{"compound": "SrYBi", "space_group": "I4/mmm", "method": "r²SCAN+rVV10", "reflectivity at 450 nm [%]": 42, "reflectivity at 550 nm [%]": 36, "reflectivity at 633 nm [%]": 28, "reflectivity at 650 nm [%]": 28}
{"compound": "Sc₆Bi₂Sb₃Te", "space_group": "C2/m", "method": "r²SCAN+rVV10", "reflectivity at 450 nm [%]": 44, "reflectivity at 550 nm [%]": 43, "reflectivity at 633 nm [%]": 42, "reflectivity at 650 nm [%]": 42}
{"compound": "Mo₂AlC", "space_group": "R3m", "method": "r2SCAN", "reflectivity at 450 nm [%]": 44, "reflectivity at 550 nm [%]": 46, "reflectivity at 633 nm [%]": 55, "reflectivity at 650 nm [%]": 56}
{"compound": "LaPd₄Cu", "space_group": "P-6m2", "method": "r2SCAN", "reflectivity at 450 nm [%]": 56, "reflectivity at 550 nm [%]": 61, "reflectivity at 633 nm [%]": 59, "reflectivity at 650 nm [%]": 59}